We ran G0W0+BSE on rocksalt KBr and found that its binding energy of the lowest direct exciton is 0.810 eV, its energy of the lowest bright exciton is 6.554 eV and its refractive index at 589 nm with excitons is 1.668. Experiment gives KBr (Fm-3m) an exciton binding energy of 0.7 eV (tightly bound (Frenkel) exciton) and a refractive index of 1.539 (at 1701.2 nm, 295.15 K).
When Rh2InTe (space group P21/c, no. 14) is calculated with DFT-r2SCAN, the states at the Fermi level per eV per atom of its element (Rh 4d) is 0.34, the states at the Fermi level per eV per atom of its element (In 5s) is 0.034, the states at the Fermi level per eV per atom of its element (In 5p) is 0.17, the states at the Fermi level per eV per atom of its element (Te 5s) is 0.038 and the states at the Fermi level per eV per atom of its element (Te 5p) is 0.21.
When PbVO2H (space group P4/mmm, no. 123) (at the lattice parameters of BaVO2H) is calculated with SOGGA (remark: without LO-TO splitting), the highest zone-center phonon is 898 cm⁻¹.
We ran DFT-r2SCAN on MnTcO4 (space group Cmmm, no. 65) (remark: the magnetic order is undecided) and found that its largest atomic moment is 2.42 μB, its magnetisation is 0.10 T and its size of the spin polarisation at Fermi level is 35 %.